Calculated properties

We ran r2SCAN on AlO₄V [#12] and found that its unit-cell volume is 526.5 Å³ and its number of atoms in the cell is 48.
When V3CoNi2Si3 [P3m1] is calculated with r2SCAN, the unit-cell volume is 120.5 Å³, the number of formula units Z is 1 and the volume per atom is 13.38 Å³.
We ran SevenNet-0 (machine-learned potential) on InGa2AlO6 [R3] and found that its unit-cell volume (hexagonal axes) is 312.1 Å³, its number of atoms in the cell is 30 and its volume per atom is 10.40 Å³.
When TmZnGa [P63/mmc] is calculated with r2SCAN, the unit-cell volume (6 atoms) is 114.9 Å³.
When ReN2H [P63mc] is calculated with r2SCAN+rVV10, the unit-cell volume (Z = 2) is 70.56 Å³ and the volume per atom is 8.820 Å³.
When OScTi [#129] is calculated with optB86b-vdW, the unit-cell volume (Z = 2) is 79.02 Å³.
When As₁₂Ru₄Y [#204] is calculated with SevenNet-l3i5 (machine-learned potential), the unit-cell volume is 634.1 Å³ and the number of formula units Z is 2.
When LiAu [R-3m] is calculated with PET-OMat-S (machine-learned potential), the unit-cell volume (hexagonal axes) is 96.67 Å³, the number of formula units Z is 3 and the volume per atom is 16.11 Å³.